DFT results

We ran r2SCAN+DMFT at 600 K with no U on the anions on Ni2 O6 Sb1 Tl1 (#146) (remark: as a metal, which may be false) and found that its ∫σ_DMFT(ω)dω/∫σ_band(ω)dω for ħω below 0.5 eV is 5 %, its DMFT-calculated visible light transmission (VLT) through a 10 nm metal layer is 74 %, its solar absorptivity of the planar metal surface from dynamical mean-field theory is 81 %, its optical absorption coefficient α at λ = 633 nm (DMFT) is 8.4 per μm, its reflectance at a wavelength of 633 nm from dynamical mean-field theory is 20 % and its paramagnetic band gap in the DMFT optical calculation is 0.0 eV.